{"formula": "NiGe", "sg": "P4/nmm", "xc": "r²SCAN", "conventional cell volume (Z = 2) [Å³]": 51.91}
{"formula": "Th2Rh2Pb", "sg": "Cmmm", "xc": "r²SCAN", "volume of the unit cell (Z = 2) [Å³]": 243.1}
{"formula": "Ni2TlSe2", "sg": "I4/mmm", "xc": "SevenNet-l3i5 (machine-learned potential)", "unit-cell volume (Z = 2) [Å³]": 202.1}
{"formula": "Li4SeS", "sg": "P4/mmm", "xc": "SCAN", "unit-cell volume [Å³]": 100.0, "number of formula units Z": 1}
{"formula": "SiOS", "sg": "P41", "xc": "r²SCAN", "unit-cell volume (Z = 4) [Å³]": 226.9, "volume per atom [Å³]": 18.91}
{"formula": "Fr3HF2", "sg": "P-3m1", "xc": "PET-MAD-S 1.6+D3(BJ) (machine-learned potential)", "unit-cell volume (Z = 1) [Å³]": 180.2}
{"formula": "HfZr3Se8", "sg": "R-3m", "xc": "GGA-PBEsol", "unit cell volume (hexagonal axes, 36 atoms) [Å³]": 762.2}
{"formula": "Li5CuO4", "sg": "C2/m", "xc": "SevenNet-0 (machine-learned potential)", "cell volume [Å³]": 195.9, "number of atoms in the cell": 20, "volume per atom [Å³]": 9.796}
{"formula": "K2Zn2AsSb", "sg": "P-6m2", "xc": "HSE06", "cell volume V [Å³]": 176.6, "number of formula units Z": 1}
{"formula": "PtS", "sg": "P4_2/mmc", "xc": "GGA-PBEsol", "volume of the unit cell (Z = 2) [Å³]": 73.15, "volume per atom [Å³]": 18.29}
{"formula": "Zr3Si", "sg": "P4_2/n", "xc": "r²SCAN", "cell volume V (32 atoms) [Å³]": 661.8, "volume per atom [Å³]": 20.68}
{"formula": "Ni2AuIn3", "sg": "Cmmm", "xc": "GGA-PBEsol", "volume of the conventional unit cell (Z = 2) [Å³]": 220.7}